crystal, space group, theory, remark, result
MnGa2, I4/mmm, r2SCAN+rVV10, the magnetic order is undecided, magnetic moment per formula unit 1.03 μB
HoTiGe, P4/nmm, r2SCAN, 4f moments left out, magnetic moment 0.49 μB per formula unit
monoclinic CoSiTe4, No. 12, r2SCAN+rVV10, -, net magnetic moment 0.00 μB per formula unit
triclinic B4Cr2H3Li2O12, No. 1, r2SCANh, -, magnetic moment 0.00 μB/formula unit
trigonal Ba4Cr5O14Sr, No. 164, PBE+U, -, magnetic moment per formula unit 0.00 μB
trigonal CaMgS2, No. 156, r2SCAN, -, net moment per formula unit 0.00 μB
tetragonal CaCuN, No. 131, r2SCAN+rVV10, -, total spin moment per formula unit 0.00 μB
rhombohedral Cr3RuV2, No. 166, PBEsol, -, net moment 0.45 μB/formula unit
tetragonal BaO5Os, No. 75, r2SCAN+rVV10, -, total magnetic moment 0.00 μB per formula unit
cubic Al3InP4, No. 215, r2SCAN, -, magnetic moment per formula unit 0.00 μB
NaCeCu2Cl8, P-1, r2SCAN+U, -, magnetic moment 1.00 μB per formula unit
hexagonal Fe3GeTa2, No. 194, r2SCAN, -, magnetic moment 0.00 μB/formula unit